r²SCAN predicts that ScNi₅Zn₇ [Imm2] has a Sc 3d partial density of states at the Fermi level per eV per Sc atom of 0.88, a Ni 3d partial density of states at the Fermi level per eV per Ni atom of 0.49 and a Zn 3d partial density of states at the Fermi level per eV per Zn atom of 0.011.
r²SCAN predicts that Rh₇IrPt₄ [P-3m1] has a degree of spin polarisation at the Fermi energy of 2 %.